First-principles data

Compound & Space group & Functional & Result \\
\hline
HfTa$_2$Nb$_4$N$_7$ & No. 8 & PBE & conventional cell volume (Z = 2) 306.9 Å³ \\
ZrTaSnTe$_6$ & No. 8 & optB88-vdW & unit cell volume 582.3 Å³; number of formula units Z 2 \\
SnZnSe$_2$ & No. 160 & rVV10 & unit-cell volume (hexagonal axes, Z = 3) 341.8 Å³; volume per atom 28.49 Å³ \\
Ba4Rh & Cmce & r2SCAN & cell volume 1056 Å³; number of formula units Z 4 \\
Ga(NH2)F2 & Cc & vdW-DF3-opt2 & volume of the conventional unit cell 216.0 Å³; number of formula units Z 4 \\
Ca$_4$TeSe$_3$ & No. 166 & r2SCAN+D3(BJ)-ATM+SOC & unit cell volume (hexagonal axes) 652.2 Å³; number of formula units Z 3 \\
BaPb$_5$ZrO$_8$ & No. 71 & r2SCAN & unit cell volume (Z = 2) 556.3 Å³; volume per atom 18.54 Å³ \\
delta-NbN & - & AM05 & volume of the unit cell 84.26 Å³; number of formula units Z 4 \\